First-principles data

CaBe$_{2}$As$_{2}$ (P$\bar{3}$m1, no. 164), conduction electrons; r2SCAN with spin–orbit coupling (remark: The undoped crystal's own electrons and holes change the coefficient by 10 μV/K or more up to 10¹⁸ per cm³ at 900 K, and the second set's often at heavier doping and lower temperature too. Those values hang on the gap, and on giving electrons and holes the same relaxation time. r2SCAN usually makes a gap too narrow. HSE06 gives these bands a gap of 1.14 eV); (PF/τ)_max (300 K) 32 ×10¹⁰ W/(m K² s); (PF/τ)_max (600 K) 69 ×10¹⁰ W/(m K² s); (PF/τ)_max (900 K) 100 ×10¹⁰ W/(m K² s)
CaScO(AsO$_{4}$) (C2/c, no. 15), conduction electrons; HSE06 with spin–orbit coupling; (PF/τ)_max (300 K) 2.9 ×10¹⁰ W/(m K² s); (PF/τ)_max (600 K) 7.8 ×10¹⁰ W/(m K² s); (PF/τ)_max (900 K) 14 ×10¹⁰ W/(m K² s)